First-principles data

crystal, space group, case, functional, result
cubic Ti2WZn, No. 225, -, PBEsol+DMFT, Sommerfeld coefficient γ 10.776 mJ/(mol K²)
HfTa2Fe9, R-3m, -, r2SCAN, E_hull 37 meV per atom; crystal binding energy relative to isolated atoms 5.43 eV atom⁻¹; density of states at the Fermi level 0.51 per eV per atom; band-structure Sommerfeld coefficient γ_band 14.5 mJ/(mol K²); density ρ 10.78 g/cm³; DFT+SOC formation energy -0.074 eV atom⁻¹
monoclinic FeNi2Te4, No. 12, -, PBEsol+DMFT, Sommerfeld coefficient γ 19.908 mJ/(mol K²)
tetragonal ZrNi2Si2, No. 139, -, PBEsol+DMFT, Sommerfeld coefficient γ 6.260 mJ/(mol K²)
olivine-type Mg2GeS4, -, -, r2SCAN, phonon contribution to the entropy (T = 50 K) 11.9 J/(mol K); phonon contribution to the entropy (T = 100 K) 47.6 J/(mol K); phonon contribution to the entropy (T = 200 K) 123.9 J/(mol K); phonon contribution to the entropy (T = 298 K) 182.0 J/(mol K); phonon contribution to the entropy (T = 600 K) 296.1 J/(mol K); phonon contribution to the entropy (T = 1000 K) 383.6 J/(mol K)
cubic Sr2MgNbO6, No. 225, -, r2SCAN, E_hull 91 meV per atom; crystal binding energy relative to isolated atoms 5.81 eV atom⁻¹; density of states at the Fermi level 0.32 per eV per atom; band-structure Sommerfeld coefficient γ_band 7.5 mJ/(mol K²); density ρ 5.03 g/cm³
Hf4Zr2FeAs2, Amm2, -1% uniaxial strain along [010], PBEsol+DMFT, Sommerfeld coefficient γ 23.211 mJ/(mol K²)
Hf2Pt9Ge, P4/mmm, -, r2SCAN, E_hull 74 meV per atom; crystal binding energy relative to isolated atoms 6.49 eV atom⁻¹; density of states at the Fermi level 0.23 per eV per atom; band-structure Sommerfeld coefficient γ_band 6.5 mJ/(mol K²); density ρ 19.12 g/cm³; DFT+SOC formation energy -0.811 eV atom⁻¹
Hf4NbMoN6, Amm2, -, PBEsol+DMFT, Sommerfeld coefficient γ 8.65 mJ/(mol K²)
tetragonal MoRu3Si2, No. 123, -, r2SCAN, E_hull 0.0 meV per atom; crystal binding energy relative to isolated atoms 6.12 eV atom⁻¹; density of states at the Fermi level 0.36 per eV per atom; band-structure Sommerfeld coefficient γ_band 5.04 mJ/(mol K²); density ρ 9.66 g/cm³
hexagonal CrTa3Se6, No. 182, -, r2SCAN, E_hull 0.0 meV per atom; crystal binding energy relative to isolated atoms 5.18 eV atom⁻¹; density of states at the Fermi level 0.29 per eV per atom; band-structure Sommerfeld coefficient γ_band 6.8 mJ/(mol K²); density ρ 8.78 g/cm³; DFT+SOC formation energy -0.920 eV atom⁻¹
orthorhombic LuTi2N, No. 65, -, "r²SCAN, harmonic", "upper-to-lower edge frequency ratio of the lowest phonon band gap (r2SCAN, 1 if no gap) 1.19; vibrational zero-point energy at the r²SCAN level 49.6 meV per atom; vibrational entropy S_vib at 298 K (r2SCAN) 100.4 J/(mol K)"